Calculated properties

[r2SCAN+rVV10] InAl4Sb5 (Imm2): average QTAIM charge of In = 0.52 e, average QTAIM charge of Al = 1.80 e, average QTAIM charge of Sb = -1.54 e
[DFT (r2SCAN)] Ca2NiZn4Ga3 (P-4m2): average QTAIM charge of Ca = 1.40 e, average QTAIM charge of Ni = -0.43 e, average QTAIM charge of Zn = -0.26 e, average QTAIM charge of Ga = -0.45 e
[DFT (r2SCAN)] HgFe(SCN)4 (I-4): average QTAIM charge of Hg = 0.63 e, average QTAIM charge of Fe = 1.52 e, average QTAIM charge of C = 0.58 e, average QTAIM charge of N = -1.43 e, average QTAIM charge of S = 0.30 e
[DFT (r2SCAN)] MnFe8 (I4/mmm): average QTAIM charge of Mn = 0.34 e, average QTAIM charge of Fe = -0.04 e
[DFT (r2SCAN)] Sc6RuAl (I4/mmm): average QTAIM charge of Sc = 0.75 e, average QTAIM charge of Ru = -2.67 e, average QTAIM charge of Al = -1.63 e
[r2SCAN+rVV10] C4H14Cl2N2O (C2/c): average QTAIM charge of C = 0.28 e, average QTAIM charge of H = 0.28 e, average QTAIM charge of O = -1.22 e, average QTAIM charge of N = -1.11 e, average QTAIM charge of Cl = -0.77 e
[DFT (r2SCAN)] Zn3Ga2Al3 (Immm): average QTAIM charge of Zn = -0.32 e, average QTAIM charge of Ga = -0.34 e, average QTAIM charge of Al = 0.55 e
[DFT (r2SCAN)] Na4U3NpN8 (R-3m): average QTAIM charge of Na = 0.84 e, average QTAIM charge of U = 2.38 e, average QTAIM charge of Np = 2.12 e, average QTAIM charge of N = -1.58 e
[DFT (r2SCAN)] KPbF3 (P2_13): average QTAIM charge of K = 0.89 e, average QTAIM charge of Pb = 1.58 e, average QTAIM charge of F = -0.82 e
[DFT (r2SCAN)] La4Ni6Al23 (C2/m): average QTAIM charge of La = 1.15 e, average QTAIM charge of Ni = -3.45 e, average QTAIM charge of Al = 0.70 e
[DFT (r2SCAN)] SrMnGe (P4/nmm): average QTAIM charge of Sr = 1.31 e, average QTAIM charge of Mn = 0.46 e, average QTAIM charge of Ge = -1.77 e
[DFT (r2SCAN)] BaGa(BO3)F2 (P6_3/m): average QTAIM charge of Ba = 1.72 e, average QTAIM charge of Ga = 2.03 e, average QTAIM charge of B = 2.42 e, average QTAIM charge of O = -1.51 e, average QTAIM charge of F = -0.82 e
[r2SCAN+rVV10] NaAgHfTe3 (P21/m): average QTAIM charge of Na = 0.87 e, average QTAIM charge of Ag = 0.00 e, average QTAIM charge of Hf = 1.85 e, average QTAIM charge of Te = -0.90 e
[r2SCAN+rVV10] Na3La2HoSe6 (C2/m): average QTAIM charge of Na = 0.86 e, average QTAIM charge of La = 1.84 e, average QTAIM charge of Ho = 1.90 e, average QTAIM charge of Se = -1.36 e
[DFT (r2SCAN)] ErRuSi (Pnma): average QTAIM charge of Er = 1.54 e, average QTAIM charge of Ru = -1.26 e, average QTAIM charge of Si = -0.28 e
[r2SCAN+U] Mg14TiVO16 (Pmmm): average QTAIM charge of Mg = 1.74 e, average QTAIM charge of Ti = 1.51 e, average QTAIM charge of V = 1.45 e, average QTAIM charge of O = -1.71 e
[DFT (r2SCAN)] FeIr3 (P4/mmm): average QTAIM charge of Fe = 0.72 e, average QTAIM charge of Ir = -0.24 e
[DFT (r2SCAN)] GdSiO (R-3m): average QTAIM charge of Gd = 1.97 e, average QTAIM charge of Si = -0.58 e, average QTAIM charge of O = -1.39 e
[r2SCAN+rVV10] CuNb2Se4 (P3m1): average QTAIM charge of Cu = 0.42 e, average QTAIM charge of Nb = 1.43 e, average QTAIM charge of Se = -0.82 e
[DFT (r2SCAN)] Mg7In6 (R-3m): average QTAIM charge of Mg = 1.27 e, average QTAIM charge of In = -1.07 e
[DFT (r2SCAN)] Rh8In (I4/mmm): average QTAIM charge of Rh = -0.10 e, average QTAIM charge of In = 0.77 e
[r2SCAN+rVV10] CsTaSiS5 (P-1): average QTAIM charge of Cs = 0.84 e, average QTAIM charge of Ta = 2.22 e, average QTAIM charge of Si = 2.68 e, average QTAIM charge of S = -1.15 e
[DFT (r2SCAN)] CaPdCuGe2 (I-4m2): average QTAIM charge of Ca = 1.43 e, average QTAIM charge of Pd = -0.67 e, average QTAIM charge of Cu = -0.09 e, average QTAIM charge of Ge = -0.34 e
[r2SCAN+rVV10] ReO3Cl (P2_1/c): average QTAIM charge of Re = 2.79 e, average QTAIM charge of O = -0.80 e, average QTAIM charge of Cl = -0.38 e
[r2SCAN+rVV10] Fr2TlBiCl6 (P21/c): average QTAIM charge of Fr = 0.90 e, average QTAIM charge of Tl = 0.75 e, average QTAIM charge of Bi = 1.74 e, average QTAIM charge of Cl = -0.71 e
[r2SCAN+rVV10] Y4SiPTe2 (P2/m): average QTAIM charge of Y = 1.74 e, average QTAIM charge of Si = -2.16 e, average QTAIM charge of P = -2.01 e, average QTAIM charge of Te = -1.40 e
[r2SCAN+rVV10] BaDyCuTe3 (Cmcm): average QTAIM charge of Ba = 1.41 e, average QTAIM charge of Dy = 1.77 e, average QTAIM charge of Cu = 0.16 e, average QTAIM charge of Te = -1.11 e
[DFT (r2SCAN)] Ca6Cu2Sn7 (C2/m): average QTAIM charge of Ca = 1.37 e, average QTAIM charge of Cu = -0.49 e, average QTAIM charge of Sn = -1.03 e
[DFT (r2SCAN)] Am (Fm-3m): average QTAIM charge of Am = 0.00 e
[DFT (r2SCAN)] Sc2Sn (P63/mmc): average QTAIM charge of Sc = 1.16 e, average QTAIM charge of Sn = -2.32 e
[r2SCAN+rVV10] Li2BaSiSe4 (I-42m): average QTAIM charge of Li = 0.89 e, average QTAIM charge of Ba = 1.47 e, average QTAIM charge of Si = 2.28 e, average QTAIM charge of Se = -1.38 e
[DFT (r2SCAN)] PtGe13Si17P (Pm): average QTAIM charge of Pt = -1.42 e, average QTAIM charge of Ge = -0.18 e, average QTAIM charge of Si = 0.27 e, average QTAIM charge of P = -0.82 e